Simulation summary

ZnAs [Pbca], As vacancy, in the growth that favours it most / r2SCAN with HSE06 band edges / formation energy (charge +1, Fermi level at VBM): 1.67 eV / formation energy (charge -1, Fermi level at VBM): 2.24 eV / formation energy (charge -2, Fermi level at VBM): 2.62 eV / formation energy (charge -3, Fermi level at VBM): 3.07 eV
Pd2Sn3 intermetallic [P6_3/mmc] / DFT-r2SCAN / compression modulus: 100 GPa
Ru2Pt3 [I4/mmm], (107) surface / DFT-r2SCAN / workfunction: 5.3 eV
IrCuAl intermetallic [Imma] / PET-OMAD-S (machine-learned potential) / volume per atom: 13 Å3/atom
tristrontium tungstate [R-3] / DFT-r2SCAN / static εr: 13
ordered Ge0.1875Si0.8125 [P1] / DFT-HSE06 / calculated smallest direct gap: 1.22 eV / bandgap calculated with spin–orbit coupling (SOC): 1.07 eV
SrAuScS3 [Pnma] / DFT-r2SCAN / principal component of the electric field gradient at the strontium site: 3.21 ×10²¹ V/m² / EFG asymmetry parameter η at the Sr site: 0.23 / Sr quadrupolar coupling constant CQ (absolute value): 23.7 MHz / highest Sr NQR frequency: 3.93 MHz / principal component of the electric field gradient at the scandium site: -1.40 ×10²¹ V/m² / EFG asymmetry parameter η at the Sc site: 0.83
EuRuRhGe2 (europium ruthenium rhodium germanide) [I-4m2] / DFT-r2SCAN / principal component of the electric field gradient at the europium site: -14.4 ×10²¹ V/m² / EFG asymmetry parameter η at the Eu site: 0.00 / Eu quadrupolar coupling constant CQ (absolute value): 315 MHz / highest Eu NQR frequency: 94.4 MHz / principal component of the electric field gradient at the ruthenium site: 1.18 ×10²¹ V/m² / EFG asymmetry parameter η at the Ru site: 0.00
FrICl2 [R-3m] / DFT-r2SCAN / volume per atom: 38 Å3/atom
Cd4ZnS4Te [Imm2], (100) slab, film thickness 8.3 Å / DFT-PBEsol / E_vac − E_CBM: 4.2 eV
pyrochlore Nd2Tc2O7 / DFT-r2SCAN / avg. on-site spring constant k of Nd: 208 N/m / avg. on-site spring constant k of Tc: 414 N/m / avg. on-site spring constant k of O: 190 N/m
KBC [P6_3/mmc] / HSEsol / volume per atom: 11 Å3/atom
Ba4Zr3O10 [I4/mmm], Ba vacancy, site 4e at 0 0 0.3 / r2SCAN with HSE06 band edges (remark: further charges may be stable) / ZPL energy for electron capture by the -1 charge state: 3.83 eV / relaxation energy for electron capture in charge state -1: 1.29 eV / mean energy of the phonons coupled to electron capture by a center of charge -1: 47 meV / lower bound on the HR factor for electron capture at charge -1: 27.4 / classical ΔEb for nonradiative electron capture at charge -1: 1.25 eV / emission peak energy for radiative electron capture in charge state -1: 2.54 eV
MoMn intermetallic [R-3m] / DFT-r2SCAN / volume per atom: 14 Å3/atom
BaSrMgTeO6 [F-43m], holes / r2SCAN + spin-orbit coupling / thermoelectric power (TEP) at 600 K with doping of 1e+18 per cubic centimetre: 807 uV/K / thermoelectric power (TEP) at 600 K with doping of 1e+19 per cubic centimetre: 609 uV/K / thermoelectric power (TEP) at 600 K with doping of 1e+20 per cubic centimetre: 411 uV/K / thermoelectric power (TEP) at 600 K with doping of 1e+21 per cubic centimetre: 215 uV/K
niobium(IV) oxide [P2_1/c] / DFT-r2SCAN / distance to the convex hull: 38 meV atom⁻¹ / cohesive energy per atom: 6.79 eV/atom / density: 5.72 g cm⁻³; vs experimental value: NbO2 (I41/a): density 5.9 g/cm³ (single crystal, 293 K); NbO2 (tetragonal, I41/a): cohesive energy 6.9272 eV per atom (0 K)